DFT results

At the r2SCAN+rVV10 level, TlMnPaSe4 [No. 11] shows an electrons per atom (filled shells, Pa 5f) of 1.7, a band centre from the valence band top (filled shells, Pa 5f) of -1.70 eV, an electrons per atom (filled shells, Se 4p) of 4.5 and a band centre from the valence band top (filled shells, Se 4p) of -2.76 eV.